Crystal & Symmetry & Case & Functional & Remark & Result \\
\hline
TlGdCu2F8 & I422 & - & r2SCAN & - & ab-plane hole mass 9.1 m₀; m*$_h$,∥c 7.4 m₀ \\
eulytite-type Bi$_4$Ge$_3$O$_{12}$ & - & V$_\text{O}^{0}$ defect, O-rich growth conditions & r2SCAN & - & formation energy E$_f$ 3.53 eV \\
Rb2KCeBr6 & P21/c & - & r2SCAN+U shifted to the HSE06 gap & - & direct-transition absorption onset at α = 1 × 10⁴ cm⁻¹ 6.29 eV; calculated onset–gap separation (E$_{onset}$ − E$_{gap}$) 1.44 eV; direct-transition absorption onset at α = 10 × 10⁴ cm⁻¹ 6.45 eV; 589 nm absorption coefficient due to k-conserving transitions 0.00 per μm; η$_{max}$ of an ideal 0.5 μm thick solar cell (direct transitions only) 0.0 % \\
Rh$_2$CaO$_4$ & Pnma & temperature: 300 & r2SCAN & - & phonon thermal conductivity κ$_{ph}$ in the direction where it is highest, from the Boltzmann equation with r2SCAN at room temperature 24.96 W/(m·K); κ$_L$ (avg., isotopically pure, 300 K, r2SCAN-BTE) 14.63 W/(m·K); four-phonon (4ph) share of scattering among the phonons responsible for heat transport at room temperature from the Peierls–Boltzmann equation in r2SCAN 19.7 %; Λ$_{50}$ at room temperature (phonon BTE, r2SCAN) 51.1 nm; κ$_L$ along a at room temperature (BTE, r2SCAN) 7.46 W/(m·K); lattice thermal conductivity along the b axis at room temperature (BTE, r2SCAN) 24.96 W/(m·K) \\
Rb2ZnNp3O12 & C2/m & - & r2SCAN+U & - & formation energy relative to the convex hull 62 meV per atom; density ρ 6.07 g/cm^3 \\
(101)-oriented SnPtSr surface & Pnma & - & r2SCAN & - & workfunction 2.49 eV \\
CuCr$_3$Ta$_2$ & P6$_3$/mmc & - & r2SCAN & metallic, and in good metals electrons carry most of the heat & bulk-to-shear modulus ratio 2.35; speed of longitudinal sound waves 5.06 km s⁻¹; transverse wave speed c$_T$ 2.63 km s⁻¹; mean sound speed 2.95 km s⁻¹; Debye temperature T$_D$ 368 K; minimal lattice thermal conductivity (k$_{min}$) 1.0 W/(m·K) \\
In$_3$AuPt$_2$Sc$_3$ & P$\bar{6}$2m & - & r2SCAN & - & density of states at the Fermi energy including spin-orbit interaction 0.33 per eV per atom \\
TiCrAgS$_4$ & P2/m & - & r2SCAN & - & mean Cr spin moment together with the spin it induces in its surroundings 3 μ_B \\
monoclinic Nb$_2$CuO$_6$ & P2$_1$/c & V$_\text{Cu}^{0}$ defect, Cu-rich growth conditions & r2SCAN & - & unrelaxed defect formation energy 4.72 eV \\
Hg$_{0.6875}$Zn$_{0.3125}$S$_{0.5}$Te$_{0.5}$/CdS$_{1-x}$Se$_x$ (x = 0.9375), strained to GaSb (001) & - & - & HSE06 with spin–orbit coupling & - & CBM of CdS$_{0.0625}$Se$_{0.9375}$ relative to Hg$_{0.6875}$Zn$_{0.3125}$S$_{0.5}$Te$_{0.5}$ 0.352 eV; VBM of Hg$_{0.6875}$Zn$_{0.3125}$S$_{0.5}$Te$_{0.5}$ relative to CdS$_{0.0625}$Se$_{0.9375}$ 0.595 eV; calculated bandgap of Hg$_{0.6875}$Zn$_{0.3125}$S$_{0.5}$Te$_{0.5}$ 0.465 eV; calculated bandgap of CdS$_{0.0625}$Se$_{0.9375}$ 1.412 eV \\
SiHF$_3$ & Cmc2$_1$ & under 6 GPa pressure & HSE06+D3 & - & longest H–neighbour distance in the first coordination sphere 1.441 angstrom; volume strain ε$_V$ -31.49 % \\
Nb2Co3Ga & P63/mmc & - & r2SCAN & - & calculated E$_{gap}$ 0.00 eV \\
(11$\bar{2}$0)-oriented Hg$_2$Ca surface & P6/mmm & 7.3 Å thick film & HSEsol & - & calculated E$_{gap}$ 0.00 eV \\
Au4In4TeSe7 & Pm & - & GAM & - & electron effective mass 0.33 m₀ \\
NbCrB4 & P6/mmm & - & r2SCAN with spin–orbit coupling & - & magneto-crystalline anisotropy energy density K$_{MCA}$ -0.62 MJ/m³; E$_{MAE}$ -0.20 meV per magnetic atom \\